At the PET-OMat-S (machine-learned potential) level, monoclinic Co₅NiB₂ [C2] shows a volume of the unit cell of 296.1 Å³, a number of formula units Z of 4 and a volume per atom of 9.255 Å³.
At the GGA-PBEsol level, CsCl-type TaMo shows a volume of the conventional unit cell of 32.68 Å³ and a number of atoms in the cell of 2.
At the HSE03 level, Hf2IrAl5 [C2/m] shows a cell volume (16 atoms) of 271.8 Å³.
According to GGA-PBE, PbThCl6 [R-3] has a conventional cell volume (hexagonal axes, Z = 3) of 837.1 Å³.
At the HSE level, triclinic Cu₃NiV₄O₁₄ [P1] shows a unit cell volume (22 atoms) of 295.8 Å³.
At the r²SCAN+U level, rhombohedral iron trifluoride (FeF₃) [R-3] shows a unit cell volume (hexagonal axes) of 337.4 Å³ and a number of atoms in the cell of 24.
At the PET-OMAD-S (machine-learned potential) level, orthorhombic Sc₃BiSe₂ [Immm] shows a cell volume of 261.5 Å³ and a number of formula units Z of 2.
At the r²SCAN+U level, monoclinic CdFe₂AsO₄ [C2/c] shows a volume of the conventional unit cell (Z = 4) of 384.6 Å³ and a volume per atom of 12.02 Å³.
At the HSE level, tetragonal CdZnGeS₄ [I-4] shows a volume of the conventional unit cell of 317.3 Å³ and a number of atoms in the cell of 14.
At the r²SCAN+rVV10 level, BaZrSeS2 [P4/mmm] shows a volume of the unit cell of 131.9 Å³, a number of formula units Z of 1 and a volume per atom of 26.38 Å³.
At the GGA-PBEsol level, orthorhombic Y₆Au₄AlGa [Fmmm] shows a unit cell volume of 1076 Å³ and a number of formula units Z of 4.
At the r²SCAN level, tetragonal CaCrMnP₂ [I-4m2] (remark: doubtful: it relaxed to a cell whose proportions differ from the given one's by over 8%) shows a cell volume of 166.1 Å³ and a number of formula units Z of 2.